At the DFT (r2SCAN) level, Zr10Si3Sb3 (space group P-62m) shows a DOS at the Fermi level (SOC included) of 0.56 per eV per atom.

According to DFT (r2SCAN), MoTa$_{7}$ (space group #166) has a DOS at the Fermi level (SOC included) of 1.09 per eV per atom.